DFT results

According to MS0, TaCo2Sb2 [P-3m1] has a volume of the conventional unit cell of 100.2 Å³ and a number of formula units Z of 1.
At the PET-OMAD-S (machine-learned potential) level, tetragonal Ba$_2$CaN$_2$ [I4/mmm] shows a volume of the conventional unit cell of 251.9 Å³ and a number of atoms in the cell of 10.
According to r²SCAN, SrPtSi [P213] has a volume of the conventional unit cell of 275.5 Å³ and a number of atoms in the cell of 12.
According to GGA-PBEsol, Pd2AgCu3 [I4/mmm] has a volume of the conventional unit cell (Z = 4) of 318.8 Å³ and a volume per atom of 13.28 Å³.
According to DFT-LDA, orthorhombic Cs$_2$AuAs [Cmcm] has a volume of the conventional unit cell of 531.2 Å³ and a number of atoms in the cell of 16.
At the PET-MAD-S 1.6 (machine-learned potential) level, tetragonal Ti$_2$MoW$_3$Al$_{10}$ [P4mm] shows a volume of the conventional unit cell of 243.7 Å³ and a number of formula units Z of 1.
At the HSE level, monoclinic BaTiSiO$_5$ [C2/c] shows a volume of the conventional unit cell of 414.1 Å³ and a number of formula units Z of 4.
According to PET-OMat-S (machine-learned potential), tetragonal ScRh$_2$NiB [P4/mmm] has a volume of the conventional unit cell of 66.26 Å³ and a number of atoms in the cell of 5.
At the r²SCAN+SOC level, tetragonal RuWCN [I4$_1$md] shows a volume of the conventional unit cell (16 atoms) of 170.7 Å³.
At the GGA-PBEsol level, monoclinic Y$_2$Sc$_2$Se$_3$S [Pm] shows a volume of the conventional unit cell of 166.1 Å³ and a number of formula units Z of 1.
At the r²SCAN+rVV10 level, La5Sb4P [R-3m] shows a volume of the conventional unit cell (hexagonal axes) of 997.8 Å³ and a number of atoms in the cell of 30.
At the DFT-LDA level, tetragonal FeS (iron monosulfide) [P4/nmm] shows a volume of the conventional unit cell of 59.93 Å³, a number of formula units Z of 2 and a volume per atom of 14.98 Å³.